Computed values

r2SCAN+rVV10 with HSE06 band edges predicts that a BaCu2S2(001) (Pnma)/Al2O3(0001) (R-3c) stack has a valence offset (film less substrate) of 3.69 eV and a conduction offset (film less substrate) of -2.48 eV.
r2SCAN+rVV10 with HSE06 band edges gives a BiCuS2(100) (Pnma)/SrF2(111) (Fm-3m) stack a valence offset (film less substrate) of 4.97 eV and a conduction offset (film less substrate) of -2.89 eV.
r2SCAN+rVV10 with HSE06 band edges predicts that Fm-3m MgSe(100) on C2/m AlNbO4(001) has a valence offset (film less substrate) of 3.74 eV and a conduction offset (film less substrate) of 1.16 eV.
r2SCAN+rVV10 with HSE06 band edges predicts that a SrCaSn(100) (Pnma)/ZnO(10-10) (P63mc) stack has a valence offset (film less substrate) of 2.72 eV and a conduction offset (film less substrate) of 0.816 eV.
r2SCAN+rVV10 with HSE06 band edges gives I4/mmm Li2CN2(101) on P63/mmc MoTe2(0001) a valence offset (film less substrate) of -0.212 eV and a conduction offset (film less substrate) of 3.50 eV.
r2SCAN+rVV10 with HSE06 band edges gives a PtS(112) (P42/mmc)/InF3(10-14) (R-3c) stack a valence offset (film less substrate) of 4.50 eV and a conduction offset (film less substrate) of -0.371 eV.
r2SCAN+rVV10 with HSE06 band edges predicts that an AlN(11-20) (P63mc)/Ba4As2O(001) (I4/mmm) stack has a valence offset (film less substrate) of -2.67 eV and a conduction offset (film less substrate) of 1.84 eV.
r2SCAN+rVV10 with HSE06 band edges gives Pnma PrScO3(100) on I-42d CuInS2(110) (remark: 4f levels left out) a valence offset (film less substrate) of -2.16 eV and a conduction offset (film less substrate) of 2.72 eV.
HSE06 hybrid DFT gives a ZnSe(110) (F-43m)/Ga2AsP(100) (P-4m2) [zincblende (110)] stack (remark: not checked against measurements) a valence offset (film less substrate) of -0.80 eV and a conduction offset (film less substrate) of -0.22 eV.
r2SCAN+rVV10 with HSE06 band edges gives an AlInAs2(100) (P-4m2) [zincblende (110)]/MgSc2S4(110) (Fd-3m) stack a valence offset (film less substrate) of 1.06 eV and a conduction offset (film less substrate) of -0.152 eV.
r2SCAN+rVV10 with HSE06 band edges predicts that an AgInS2(110) (I-42d)/InGaP2(100) (P-4m2) [zincblende (110)] stack (remark: not checked against measurements) has a valence offset (film less substrate) of -0.52 eV and a conduction offset (film less substrate) of -0.84 eV.
r2SCAN+rVV10 with HSE06 band edges predicts that a CdZnTe2(001) (P-4m2) [zincblende (100)]/CuAlTe2(001) (I-42d) stack, fit 2 (remark: not checked against measurements) has a valence offset (film less substrate) of -0.24 eV and a conduction offset (film less substrate) of -0.82 eV.
r2SCAN+rVV10 with HSE06 band edges predicts that an Au2O3(110) (Fdd2)/HgCdTe2(100) (P-4m2) [zincblende (110)] stack has a valence offset (film less substrate) of -0.71 eV and a conduction offset (film less substrate) of 1.35 eV.
r2SCAN+rVV10 with HSE06 band edges predicts that a ZrS2(0001) (P-3m1)/Cu2HgSiTe4(001) (I-42m) stack has a valence offset (film less substrate) of -1.06 eV and a conduction offset (film less substrate) of -0.0848 eV.
r2SCAN+rVV10 with HSE06 band edges predicts that a LaCuOSe(102) (P4/nmm)/La2SiO5(10-1) (P21/c) stack has a valence offset (film less substrate) of 2.65 eV and a conduction offset (film less substrate) of -0.97 eV.
r2SCAN+rVV10 with HSE06 band edges gives a BaGeF6(11-20) (R-3m)/GeTe(111) (Fm-3m) stack a valence offset (film less substrate) of -6.23 eV and a conduction offset (film less substrate) of 2.04 eV.
r2SCAN+rVV10 with HSE06 band edges gives a CuInO2(01-12) (R-3m)/InN(10-10) (P63mc) stack a valence offset (film less substrate) of 0.328 eV and a conduction offset (film less substrate) of 1.33 eV.
r2SCAN+rVV10 with HSE06 band edges gives a CdSe(110) (F-43m)/CuGaTe2(110) (I-42d) stack a valence offset (film less substrate) of -1.06 eV and a conduction offset (film less substrate) of -0.87 eV.
r2SCAN+rVV10 with HSE06 band edges predicts that P42/mnm MnF2(100) on Pm-3m CsAu(110) has a valence offset (film less substrate) of -2.08 eV and a conduction offset (film less substrate) of 1.66 eV.
r2SCAN+rVV10 with HSE06 band edges gives C2/c Y2MoO6(100) on Pm-3m Rb3AuO(100) a valence offset (film less substrate) of -2.36 eV and a conduction offset (film less substrate) of -0.01 eV.
r2SCAN+rVV10 with HSE06 band edges gives a KYS2(10-14) (R-3m)/MgSiN2(010) (Pna21) stack a valence offset (film less substrate) of 0.99 eV and a conduction offset (film less substrate) of -1.35 eV.
r2SCAN+rVV10 with dielectric-dependent hybrid r2SCAN band edges gives a ZnSnAs2(101) (I-42d)/ZnSnP2(101) (I-42d) stack, fit 3 (remark: not checked against measurements) a valence offset (film less substrate) of 0.44 eV and a conduction offset (film less substrate) of -0.71 eV.
r2SCAN+rVV10 with HSE06 band edges gives a Ba2In2O5(100) (Ima2)/Si(100) (Fd-3m) stack a valence offset (film less substrate) of -1.66 eV and a conduction offset (film less substrate) of -0.59 eV.
r2SCAN+rVV10 with HSE06 band edges predicts that a MoS2(0001) (R3m)/ZrO2(101) (P42/nmc) stack has a valence offset (film less substrate) of 2.64 eV and a conduction offset (film less substrate) of -1.64 eV.